Simulation summary

Sn5Nb3Cs2Br (R-3m) / a learned potential, quasi-harmonic to first order, at constant pressure, on a structure that the potential relaxed and DFT didn't / heat capacity at constant pressure at 300 K by a learned potential: 274 J/(mol K)
CoZnO2 (R-3m) / a learned potential, quasi-harmonic to first order, at constant pressure, on a structure that the potential relaxed and DFT didn't / heat capacity at constant pressure at 300 K by a learned potential: 85.6 J/(mol K)